{"compound": "intermetallic LaPb3", "space_group": "#221", "system": "P = 4 GPa", "method": "PBEsol", "Poisson's ratio (Voigt–Reuss–Hill average)": 0.313, "v_L (polycrystal) [km/s]": 3.155, "polycrystalline transverse sound velocity [km/s]": 1.646, "Debye temperature from elastic constants [K]": 182.1}